Task: estimate the HSE06 result for CdAl4P4S (R3m).
Answer: cell volume (hexagonal axes) 638.8 Å³ and number of atoms in the cell 30

Q: What does r²SCAN+D3(BJ) give for bcc sulphur hexafluoride (remark: doubtful: two programs disagree under rev-vdW-DF2)?
A: The cell volume (Z = 2) is 184.0 Å³.

Task: estimate the r²SCAN result for NbNiP2 (Pnma).
Answer: cell volume 219.4 Å³, number of formula units Z 4 and volume per atom 13.71 Å³

Q: What does r²SCAN give for W10GeSi5 (I422)?
A: The cell volume (32 atoms) is 462.1 Å³.

Task: estimate the rev-vdW-DF2 result for antimony sulfide (R-3m).
Answer: cell volume (hexagonal axes) 369.4 Å³ and number of formula units Z 3

Q: What does PET-MAD-S 1.6 (machine-learned potential) give for Na5CuO2Te (P4/mmm)?
A: The cell volume is 182.0 Å³, the number of atoms in the cell is 9 and the volume per atom is 20.22 Å³.

Task: estimate the MS2 result for B2NP (P-4m2).
Answer: cell volume (Z = 1) 34.59 Å³

Q: What does r²SCAN give for Zn8Ta15MoN32 (P1)?
A: The cell volume (56 atoms) is 668.1 Å³.

Task: estimate the PBEsol result for Ca2PtAu (Amm2).
Answer: cell volume 185.9 Å³ and number of formula units Z 2

Q: What does LDA give for K3Cu3As2 (R-3m)?
A: The cell volume (hexagonal axes) is 537.4 Å³, the number of formula units Z is 3 and the volume per atom is 22.39 Å³.

Task: estimate the GAM result for HgGa4P4S (R3m).
Answer: cell volume (hexagonal axes, 30 atoms) 660.3 Å³ and volume per atom 22.01 Å³

Q: What does HSE06 give for HgGa2SiP4 (Pmn21)?
A: The cell volume (Z = 2) is 332.0 Å³.

Q: What does r²SCAN give for wolframite indium niobate?
A: The cell volume is 145.2 Å³, the number of atoms in the cell is 12 and the volume per atom is 12.10 Å³.

Task: estimate the HSE06 result for Cs2HgSe (Fm-3m).
Answer: cell volume (Z = 4) 661.7 Å³

Task: estimate the r²SCAN result for Pd9Zn9Si2 (I4mm).
Answer: cell volume (40 atoms) 567.2 Å³ and volume per atom 14.18 Å³

Q: What does LDA give for SiGe (P-6m2)?
A: The cell volume (4 atoms) is 82.34 Å³.

Task: estimate the PBE result for defect chalcopyrite zinc thiogallate.
Answer: cell volume 302.5 Å³, number of formula units Z 2 and volume per atom 21.60 Å³

Q: What does PBE give for wurtzite AlAs (P63mc)?
A: The cell volume is 93.98 Å³ and the number of formula units Z is 2.

Task: estimate the PBE result for ReTeMoO9 (Amm2).
Answer: cell volume 379.8 Å³ and number of atoms in the cell 24

Task: estimate the r²SCAN result for Ba2Sr7Ca2 (C2/m).
Answer: cell volume 1253 Å³ and number of formula units Z 2

Task: estimate the r²SCAN result for HfVAl (Imma).
Answer: cell volume (Z = 4) 208.8 Å³

Task: estimate the LDA result for ZrP2O6H2 (P-3m1).
Answer: cell volume (11 atoms) 131.9 Å³ and volume per atom 11.99 Å³

Task: estimate the PET-OMat-S (machine-learned potential) result for Cr2RuIr5 (I4/mmm).
Answer: cell volume 221.6 Å³ and number of atoms in the cell 16

Q: What does r²SCAN give for Rb2LiAgCl4 (I-42d)?
A: The cell volume is 857.6 Å³, the number of formula units Z is 4 and the volume per atom is 26.80 Å³.